Simulation summary

DFT (r2SCAN) predicts that Sr7Ti6Ir2MoO24 (P1, #1) has a volume of the conventional unit cell (Z = 1) of 481.2 Å³.

DFT (r2SCAN) predicts that Zr3RhGa3 (Cmcm, #63) has a volume of the conventional unit cell of 507.9 Å³ and a number of atoms in the cell of 28.

DFT (r2SCAN) predicts that MgNi2As2 (I4/mmm, #139) has a volume of the conventional unit cell (Z = 2) of 153.7 Å³.

DFT (PBEsol) predicts that Sc4IrAu (P4/mmm, #123) has a volume of the conventional unit cell of 120.0 Å³ and a number of formula units Z of 1.

DFT (PBEsol) predicts that Ge3SSe2 (Immm, #71) has a volume of the conventional unit cell of 247.5 Å³ and a number of atoms in the cell of 12.

SevenNet-l3i5 (machine-learned potential) predicts that PdNiGe2 (Pmc21, #26) has a volume of the conventional unit cell of 120.6 Å³ and a number of formula units Z of 2.

MACE-MPA-0+D3(BJ) (machine-learned potential) gives Mg3Sc2SiO8 (Cm) a volume of the conventional unit cell of 307.4 Å³ and a number of atoms in the cell of 28.

PET-MAD-S 1.6 (machine-learned potential) predicts that PdCu2Sn2 (P-6m2, #187) has a volume of the conventional unit cell (Z = 1) of 90.04 Å³.

DFT (r2SCAN) gives Li5(CN2)N (P3m1, #156) a volume of the conventional unit cell (18 atoms) of 173.2 Å³ and a volume per atom of 9.620 Å³.

PET-OMat-S (machine-learned potential) predicts that Hf5Fe4Zn (P4/mmm, #123) has a volume of the conventional unit cell of 159.3 Å³ and a number of formula units Z of 1.

r2SCAN+rVV10 gives NiCoV2O6 (P1, #1) a volume of the conventional unit cell (10 atoms) of 96.30 Å³ and a volume per atom of 9.630 Å³.

DFT-LDA gives CrWN2 (Pmm2, #25) a volume of the conventional unit cell (4 atoms) of 35.67 Å³ and a volume per atom of 8.918 Å³.

hybrid DFT (HSE06) predicts that InAl2PSb2 (P3m1, #156) has a volume of the conventional unit cell (Z = 1) of 167.8 Å³ and a volume per atom of 27.97 Å³.

DFT (PBE) gives La2Zr2O7 pyrochlore a volume of the conventional unit cell of 1280 Å³ and a number of atoms in the cell of 88.

DFT-LDA predicts that 1T-HfS2 (P-3m1) has a volume of the conventional unit cell of 62.19 Å³ and a number of formula units Z of 1.

DFT (r2SCAN) gives La2ThGeNb2O12 (C2/c, #15) a volume of the conventional unit cell of 978.5 Å³ and a number of atoms in the cell of 72.